SrAgPuCl6 (space group P-31c) was studied in r2SCAN+U, where its occupation n_4d per Ag atom equals 9.9, its centroid of the occupied Ag 4d PDOS (E_VBM = 0) equals -1.89 eV, its occupation n_6d per Pu atom equals 1.8, its occupation n_5f per Pu atom equals 5.2, its centroid of the occupied Pu 5f PDOS (E_VBM = 0) equals -0.56 eV and its occupation n_3p per Cl atom equals 5.5.
Fr2ZrTe3 (space group Cmcm) was studied in r2SCAN+rVV10, where its occupation n_4d per Zr atom equals 2.8, its occupation n_5s per Te atom equals 1.8, its centroid of the occupied Te 5s PDOS (E_VBM = 0) equals -10.28 eV, its occupation n_5p per Te atom equals 4.8 and its centroid of the occupied Te 5p PDOS (E_VBM = 0) equals -1.70 eV.
Within r2SCAN, BaNiGa3 (space group Cmcm) is found to have an occupation n_5p per Ba atom of 5.9, a barium 5p band centre (filled states only, Fermi level at zero) of -13.09 eV, an occupation n_3d per Ni atom of 8.9, a nickel 3d band centre (filled states only, Fermi level at zero) of -1.67 eV, an occupation n_4s per Ga atom of 1.3 and a gallium 4s band centre (filled states only, Fermi level at zero) of -5.91 eV.
Within r2SCAN+rVV10, LaScSb (space group P4/nmm) is found to have an occupation n_5s per Sb atom of 1.5, an antimony 5s band centre (filled states only, Fermi level at zero) of -9.71 eV, an occupation n_5p per Sb atom of 3.8 and an antimony 5p band centre (filled states only, Fermi level at zero) of -3.02 eV.